DFT results

Within HSE06 with spin–orbit coupling, ZrLa2S5 (space group Pnma) is found to have a relaxation-time-normalized electrical conductivity of the undoped crystal parallel to the a axis at 900 K of 2.6e-05 ×10¹⁸ per Ω m s, a σb/τ (undoped, 900 K) of 4.4e-05 ×10¹⁸ per Ω m s and an intrinsic σ/τ along c at 900 K of 4e-05 ×10¹⁸ per Ω m s.

AlErGe (space group Cmcm) was studied in r2SCAN with spin–orbit coupling (remark: The undoped crystal's own electrons and holes change the coefficient by 10 μV/K or more up to 10²¹ per cm³ at 300 K, up to 10²¹ at 600 K and up to 10²¹ at 900 K, and the second set's often at heavier doping and lower temperature too. Those values hang on the overlap, and on giving electrons and holes the same relaxation time. r2SCAN can close a real gap), where its undoped electrical conductivity over relaxation time at 300 K equals 360 ×10¹⁸ per Ω m s, its undoped electrical conductivity over relaxation time at 600 K equals 360 ×10¹⁸ per Ω m s and its undoped electrical conductivity over relaxation time at 900 K equals 360 ×10¹⁸ per Ω m s.